Ca$_2$LaSnN in P4/mmm / r2SCAN / EFG V$_{zz}$ (Ca): -7.08 ×10²¹ V/m² / Ca-site field-gradient asymmetry parameter: 0.01 / magnitude of the Ca quadrupole coupling constant: 6.99 MHz / frequency of the uppermost Ca NQR line: 1.50 MHz / EFG V$_{zz}$ (La): -27.6 ×10²¹ V/m² / La-site field-gradient asymmetry parameter: 0.00
SrPbBi2TiNb2O12 in I4mm / r2SCAN / EFG V$_{zz}$ (Ti): -0.72 ×10²¹ V/m² / Ti-site field-gradient asymmetry parameter: 0.00 / magnitude of the Ti quadrupole coupling constant: 4.28 MHz / frequency of the uppermost Ti NQR line: 0.918 MHz
PdAuZn$_5$ in P4/mmm / r2SCAN / EFG V$_{zz}$ (Pd): -0.46 ×10²¹ V/m² / Pd-site field-gradient asymmetry parameter: 0.00 / magnitude of the Pd quadrupole coupling constant: 7.28 MHz / frequency of the uppermost Pd NQR line: 2.18 MHz
C$_{15}$H$_{13}$FN$_2$O in C2 / r²SCAN+rVV10 / EFG V$_{zz}$ (O): -13.5 ×10²¹ V/m² / O-site field-gradient asymmetry parameter: 0.48 / magnitude of the O quadrupole coupling constant: 8.36 MHz / frequency of the uppermost O NQR line: 2.41 MHz / EFG V$_{zz}$ (F): 27.2 ×10²¹ V/m² / F-site field-gradient asymmetry parameter: 0.17
Ti$_5$AgSn$_3$ in P6$_3$/mcm / r2SCAN / EFG V$_{zz}$ (Ag): -2.77 ×10²¹ V/m² / Ag-site field-gradient asymmetry parameter: 0.00 / EFG V$_{zz}$ (Sn): 5.46 ×10²¹ V/m² / Sn-site field-gradient asymmetry parameter: 0.79
Y$_3$Fe$_3$Bi in P6$_3$/m / r2SCAN / EFG V$_{zz}$ (Y): -5.15 ×10²¹ V/m² / Y-site field-gradient asymmetry parameter: 0.84 / EFG V$_{zz}$ (Fe): 2.30 ×10²¹ V/m² / Fe-site field-gradient asymmetry parameter: 0.28 / EFG V$_{zz}$ (Bi): -32.8 ×10²¹ V/m² / Bi-site field-gradient asymmetry parameter: 0.00
Au$_6$AlGe$_2$ in C2/m / r2SCAN / EFG V$_{zz}$ (Al): 1.93 ×10²¹ V/m² / Al-site field-gradient asymmetry parameter: 0.42 / magnitude of the Al quadrupole coupling constant: 6.83 MHz / frequency of the uppermost Al NQR line: 1.99 MHz / EFG V$_{zz}$ (Ge): -5.88 ×10²¹ V/m² / Ge-site field-gradient asymmetry parameter: 0.85
BaAg$_2$SbSe$_4$ in I222 / r²SCAN+rVV10 / EFG V$_{zz}$ (Sb): -0.76 ×10²¹ V/m² / Sb-site field-gradient asymmetry parameter: 0.44 / magnitude of the Sb quadrupole coupling constant: 9.94 MHz / frequency of the uppermost Sb NQR line: 2.88 MHz / EFG V$_{zz}$ (Se): 26.5 ×10²¹ V/m² / Se-site field-gradient asymmetry parameter: 0.83
PdAg$_4$Au$_5$ in P4/mmm / r2SCAN / EFG V$_{zz}$ (Pd): 0.31 ×10²¹ V/m² / Pd-site field-gradient asymmetry parameter: 0.00 / magnitude of the Pd quadrupole coupling constant: 4.99 MHz / frequency of the uppermost Pd NQR line: 1.50 MHz
spinel MnGa$_2$O$_4$ / r²SCAN+U / EFG V$_{zz}$ (Mn): 0.00 ×10²¹ V/m² / EFG V$_{zz}$ (Ga): -2.93 ×10²¹ V/m² / Ga-site field-gradient asymmetry parameter: 0.00 / magnitude of the Ga quadrupole coupling constant: 12.1 MHz / frequency of the uppermost Ga NQR line: 6.05 MHz / EFG V$_{zz}$ (O): -1.41 ×10²¹ V/m²
NbMo$_3$B$_4$ in Amm2 / r2SCAN / EFG V$_{zz}$ (Nb): -0.83 ×10²¹ V/m² / Nb-site field-gradient asymmetry parameter: 0.94 / magnitude of the Nb quadrupole coupling constant: 6.44 MHz / frequency of the uppermost Nb NQR line: 0.991 MHz
Cs$_3$CrF$_6$ in C2/m / r²SCAN+U / EFG V$_{zz}$ (Cr): -0.056 ×10²¹ V/m² / Cr-site field-gradient asymmetry parameter: 1 / magnitude of the Cr quadrupole coupling constant: 0.203 MHz / frequency of the uppermost Cr NQR line: 0.117 MHz
Ba$_4$GaON$_3$ in Pbca / r2SCAN / EFG V$_{zz}$ (Ga): 20.6 ×10²¹ V/m² / Ga-site field-gradient asymmetry parameter: 0.19 / magnitude of the Ga quadrupole coupling constant: 85.2 MHz / frequency of the uppermost Ga NQR line: 42.9 MHz / EFG V$_{zz}$ (O): 1.51 ×10²¹ V/m² / O-site field-gradient asymmetry parameter: 0.65
Pb$_5$Zr$_4$TiO$_{15}$ in Cm / r2SCAN / EFG V$_{zz}$ (Ti): 5.61 ×10²¹ V/m² / Ti-site field-gradient asymmetry parameter: 0.99 / magnitude of the Ti quadrupole coupling constant: 33.5 MHz / frequency of the uppermost Ti NQR line: 6.42 MHz
ZrPd9Bi2 in P4/mmm / r2SCAN / EFG V$_{zz}$ (Zr): 1.32 ×10²¹ V/m² / Zr-site field-gradient asymmetry parameter: 0.00 / magnitude of the Zr quadrupole coupling constant: 5.61 MHz / frequency of the uppermost Zr NQR line: 1.68 MHz / EFG V$_{zz}$ (Bi): 6.09 ×10²¹ V/m² / Bi-site field-gradient asymmetry parameter: 0.00
AgNiF$_3$ in R$\bar{3}$c / r²SCAN+U / EFG V$_{zz}$ (Ag): 4.54 ×10²¹ V/m² / Ag-site field-gradient asymmetry parameter: 0.00 / EFG V$_{zz}$ (Ni): -0.08 ×10²¹ V/m² / Ni-site field-gradient asymmetry parameter: 0.00 / magnitude of the Ni quadrupole coupling constant: 0.315 MHz / frequency of the uppermost Ni NQR line: 0.157 MHz
Cs$_2$PdPu$_3$O$_{12}$ in R$\bar{3}$ / r²SCAN+U / EFG V$_{zz}$ (Cs): 1.93 ×10²¹ V/m² / Cs-site field-gradient asymmetry parameter: 0.00 / magnitude of the Cs quadrupole coupling constant: 0.160 MHz / frequency of the uppermost Cs NQR line: 0.034 MHz
Ba$_2$In$_4$Ga$_3$Al in P$\bar{4}$m2 / r2SCAN / EFG V$_{zz}$ (Ba): 3.46 ×10²¹ V/m² / Ba-site field-gradient asymmetry parameter: 0.20 / magnitude of the Ba quadrupole coupling constant: 19.8 MHz / frequency of the uppermost Ba NQR line: 9.95 MHz / EFG V$_{zz}$ (Al): -1.97 ×10²¹ V/m² / Al-site field-gradient asymmetry parameter: 0.00
MnPd$_3$Zn$_{12}$ in P4/mmm / r2SCAN / EFG V$_{zz}$ (Mn): 1.68 ×10²¹ V/m² / Mn-site field-gradient asymmetry parameter: 0.00 / magnitude of the Mn quadrupole coupling constant: 13.4 MHz / frequency of the uppermost Mn NQR line: 4.02 MHz
CrTaMoO$_6$ in C2/c / r²SCAN+U / EFG V$_{zz}$ (Cr): -0.33 ×10²¹ V/m² / Cr-site field-gradient asymmetry parameter: 0.06 / magnitude of the Cr quadrupole coupling constant: 1.20 MHz / frequency of the uppermost Cr NQR line: 0.598 MHz / EFG V$_{zz}$ (Ta): 11.1 ×10²¹ V/m² / Ta-site field-gradient asymmetry parameter: 0.35
SrCd$_2$As$_2$ in P$\bar{3}$m1 / r²SCAN+rVV10 / EFG V$_{zz}$ (As): -0.82 ×10²¹ V/m² / As-site field-gradient asymmetry parameter: 0.00 / magnitude of the As quadrupole coupling constant: 6.15 MHz / frequency of the uppermost As NQR line: 3.08 MHz
CsTiP2O7 in P21/c / r²SCAN+U / EFG V$_{zz}$ (Cs): -7.99 ×10²¹ V/m² / Cs-site field-gradient asymmetry parameter: 0.80 / magnitude of the Cs quadrupole coupling constant: 0.663 MHz / frequency of the uppermost Cs NQR line: 0.132 MHz / EFG V$_{zz}$ (Ti): 6.61 ×10²¹ V/m² / Ti-site field-gradient asymmetry parameter: 0.11
δ-AuSn in P6$_3$/mmc / r2SCAN / EFG V$_{zz}$ (Sn): 0.65 ×10²¹ V/m² / Sn-site field-gradient asymmetry parameter: 0.00
Ba$_2$YMgTe$_5$ in Cmc2$_1$ / r²SCAN+rVV10 / EFG V$_{zz}$ (Y): 2.14 ×10²¹ V/m² / Y-site field-gradient asymmetry parameter: 0.90 / EFG V$_{zz}$ (Mg): 1.34 ×10²¹ V/m² / Mg-site field-gradient asymmetry parameter: 0.11 / magnitude of the Mg quadrupole coupling constant: 6.44 MHz / frequency of the uppermost Mg NQR line: 1.93 MHz